First-principles data

HSE06 with spin–orbit coupling run on MgHg₄Se₅ [I4̄m2, tetragonal] finished: undoped Seebeck coefficient with scattering by density of states (300 K) = -496 μV/K, undoped Seebeck coefficient with scattering by density of states (600 K) = -228 μV/K, undoped Seebeck coefficient with scattering by density of states (900 K) = -148 μV/K
r2SCAN with spin–orbit coupling run on ErAgPb [P-62m] (remark: The undoped crystal's own electrons and holes change the coefficient by 10 μV/K or more up to 10²⁰ per cm³ at 300 K, up to 10²¹ at 600 K and up to 10²¹ at 900 K, and the second set's often at heavier doping and lower temperature too. Those values, of which some even have their sign reversed, hang on the overlap, and on giving electrons and holes the same relaxation time. r2SCAN can close a real gap. In the DFT code and without spin-orbit coupling, HSE06 gives these bands no gap) finished: undoped Seebeck coefficient with scattering by density of states (300 K) = -8 μV/K, undoped Seebeck coefficient with scattering by density of states (600 K) = -14 μV/K, undoped Seebeck coefficient with scattering by density of states (900 K) = -12 μV/K